DFT results

MgO in Fm-3m
functional: PW91
cell volume (Z = 4): 76.66 Å³